Computed values

When Sn4Cu3 in #166 is calculated with r2SCAN, the Fermi-level DOS including spin-orbit effects is 0.33 per eV per atom. We ran PET-MAD-S 1.6+D3(BJ) (machine-learned potential) on Sn2ZrS3Se3 in #156 (uniaxial strain ε = -0.75% along [11-20]) and found that its wavenumber of the lowest-lying optical phonon at the Brillouin zone centre (negative if imaginary) is 20.36 cm⁻¹. We ran r2SCAN on Li3LaCe2S6 in C2/m and found that its volume per atom is 22.8 Å³/atom. When Magnéli phase V5O9 is calculated with r2SCAN+U, the Re εr at 633 nm wavelength is 3.1 and the optical dielectric constant (imaginary part, 633 nm) is 4.0. When SrBaGeO4 in #19 is calculated with r2SCAN, the Pugh ratio (K/G) is 1.82, the longitudinal sound velocity vL is 5.02 km s⁻¹, the S-wave velocity VS is 2.83 km s⁻¹, the Debye velocity is 3.14 km s⁻¹, the TD is 374 K and the minimum lattice thermal conductivity is 0.95 W m-1 K-1. When Cu2InCd3Mg2 in #21 is calculated with vdW-DF-C09, the mean density of states in a window of roughly ±0.2 eV centred on EF is 0.297 states/eV per atom. When a (100)-oriented film of Al2Ga2Mn3 (ca. 8 Å thick, in the ordered crystal's own setting, outermost Al sites occupied by Sn) is calculated with HISS, the computed Eg is 0.00 eV. We ran r2SCAN with spin–orbit coupling on VZr3Te8 in #12 and found that its magnetocrystalline anisotropy coefficient is 0.0027 MJ/m³ and its spin-only saturation magnetization μ₀M_s is 0.05 T. When amorphous C61B39 (2.455 g/cc) is calculated with r2SCAN+rVV10 (remark: a learned potential made the glass), the Young's modulus E is 314.315 GPa, the mean coordination is 3.700, the mean nearest-neighbour bond distance is 1.574 angstrom, the formation energy per atom (E_form) is 0.431 eV/atom and the mean normal stress (positive in compression) is 3.001 GPa. We ran r2SCAN on the 119Sn Mössbauer spectrum of RhIn2Sn in Cmcm and found that its Sn IS vs. CaSnO3 or SnO2 is 2.38 mm/s, its QS(Sn) is -2.08 mm/s, its Sn-site Vzz is 23.6 ×10²¹ V/m² and its Sn-site field-gradient asymmetry parameter is 0.62. We ran r2SCAN on In3Ru in #136 and found that its band gap pressure coefficient is -17.4 meV/GPa, its computed change in band gap per unit volumetric strain is 1.63 eV, its computed hydrostatic deformation potential of the lowest direct gap (dE/d ln V) is 0.07 eV and its bulk modulus is 93.5 GPa. When AuPd2Mg2Sc5 in #127 is calculated with r2SCAN, the Fermi-level DOS including spin-orbit effects is 0.58 per eV per atom.